Simulation summary

When P63/mmc Ti2AlC(0001) on F-43m ZnSe(110), fit 2 is calculated with r2SCAN+rVV10, the shortest film–substrate distance is 2.49 Å and the interface dipole is 0.672 eV. We ran r2SCAN+rVV10 on Zr2S3Se [Pm, No. 6] and found that its lowest Γ-point phonon frequency excluding acoustic modes (imaginary reported as negative) is 69.17 cm-1. When magnesium substituting for silicon in 4H-SiC (Wyckoff site 2a, x = 0, y = 0, z = 0) is calculated with HSE06, the trap level Et − Ev (0/1+) is 0.13 eV, the trap depth Ec − Et (0/1+) is 3.01 eV, the trap level Et − Ev (1−/0) is 0.70 eV, the trap depth Ec − Et (1−/0) is 2.45 eV, the trap level Et − Ev (2−/1−) is 1.20 eV and the trap depth Ec − Et (2−/1−) is 1.95 eV. We ran r2SCAN+rVV10 on Y6InAs2Te3 [C2/m, No. 12] and found that its mean Bader effective charge QB of Y is 1.71 e, its mean Bader effective charge QB of In is -1.94 e, its mean Bader effective charge QB of As is -1.97 e and its mean Bader effective charge QB of Te is -1.45 e.